Computed values

r2SCAN predicts that Al$_{2}$OTi$_{3}$ (space group P4$_{1}$32, #213) has an elastic tensor component C$_{11}$ of 310 GPa, an elastic tensor component C$_{12}$ of 82.4 GPa and an elastic tensor component C$_{44}$ of 110 GPa.